In<sub>4</sub>CuCoSc<sub>2</sub> (Amm2, orthorhombic); r2SCAN meta-GGA; principal EFG component V<sub>zz</sub> at the Co site 3.40 ×10²¹ V/m²; quadrupole asymmetry parameter for cobalt 0.07; abs(C<sub>Q</sub>) for Co 34.6 MHz; highest nuclear quadrupole resonance frequency of cobalt 7.40 MHz; principal EFG component V<sub>zz</sub> at the Cu site 2.64 ×10²¹ V/m²; quadrupole asymmetry parameter for copper 0.53
NaLiNiPO<sub>4</sub>F (P2<sub>1</sub>/c, monoclinic), at 300 K; r2SCAN+U; lattice contribution to the thermal conductivity parallel to a 2.2 W/m·K; LTC along the b-axis 2.4 W/m·K; κ<sub>lat</sub> (c axis) 2.6 W/m·K
Sr<sub>2</sub>GeO<sub>4</sub> (Fddd, orthorhombic); r2SCAN meta-GGA; non-SOC r2SCAN band gap 4.17 eV
Pd<sub>12</sub>TaLa<sub>3</sub> (P4/mmm, tetragonal); r2SCAN meta-GGA; ⟨ε<sub>2</sub>^inter⟩ (800–2500 nm) 15
TlIBr<sub>6</sub> (R-3m, rhombohedral); DFT (PBEsol); E<sub>f</sub> -0.30 eV/atom
SrNa<sub>4</sub>Br<sub>6</sub> (Cmcm, orthorhombic); r2SCAN+rVV10 shifted to the HSE06 gap; index of refraction for a-polarized light (589 nm) 1.77; index of refraction for b-polarized light (589 nm) 1.76; refractive index along the c axis at 589 nm 1.76
LiAlSe2 (I-42d), -2.4% uniaxial strain along [100], other dimensions held; HSE06 hybrid DFT; effective mass of electrons 0.38 m0
RhInZnO<sub>4</sub> (Imma, orthorhombic), at 600 K; r2SCAN meta-GGA; phonon thermal conductivity 9.7 W/m·K; lattice contribution to thermal conductivity in the isotopically pure limit 9.8 W/m·K; κ<sub>ph</sub> with boundary scattering for 100 nm grains 5.8 W/m·K; lattice thermal diffusivity α<sub>L</sub> 3.0 mm²/s; constant-volume volumetric heat capacity ρc_v 3.26 MJ/(m³ K); specific-heat-weighted anharmonic phonon linewidth in percent of frequency 2.0
SrO3 (Aea2); r2SCAN meta-GGA (remark: signs depend on the cell's orientation); electro-optic coefficient r<sub>33</sub> 2.83 pm/V; electro-optic coefficient r<sub>51</sub> -2.65 pm/V; electro-optic coefficient r<sub>42</sub> -1.58 pm/V; electro-optic coefficient r<sub>23</sub> -1.26 pm/V; electro-optic coefficient r<sub>13</sub> -0.85 pm/V
H<sub>3</sub>PO<sub>4</sub> (P2<sub>1</sub>/c, monoclinic); r2SCAN+D4; E<sub>f</sub> -1.63 eV/atom [experiment: formation enthalpy -1279 kJ/mol (monoclinic)]
Y3NiPd2 (P21/m); r2SCAN meta-GGA; small-sphere absorption in water over the 400–700 nm range 21 μm²/μm³; small-sphere absorption in water over the 700–1350 nm range 6.1 μm²/μm³
BaLi<sub>2</sub>GeS<sub>4</sub> (I-42m, tetragonal); r2SCAN meta-GGA; electron DOS mass 0.46 m0; DOS effective mass m<sub>d</sub>* for holes 1.04 m0; smallest splitting between the lowest and next conduction bands near the conduction band minimum 2.07 eV; smallest principal value of the conduction-band effective mass tensor 0.40 m0; largest principal value of the conduction-band effective mass tensor 0.50 m0; absolute CBM offset between spin channels 0.00 eV
ZnHfMg<sub>14</sub> (Amm2, orthorhombic); r2SCAN meta-GGA; abs(C<sub>Q</sub>) for Zn 17.3 MHz; highest nuclear quadrupole resonance frequency of zinc 5.19 MHz
MgMnP2O7 (P-1); r2SCAN+U; effective mass of electrons 0.59 m0
SnCa<sub>2</sub>Na<sub>4</sub>P<sub>4</sub> (Cc, monoclinic); r2SCAN+rVV10 shifted to the HSE06 gap; n(589 nm) at 3° from the a axis 2.84; index of refraction for b-polarized light (589 nm) 2.91; index of refraction at 589 nm almost perpendicular to the ab-plane 2.92
(1 0 0)-oriented AlGaAs<sub>2</sub> surface (Imm2, orthorhombic), 9.3 Å film; HSE06 hybrid DFT; calculated VBM–CBM gap 0.30 eV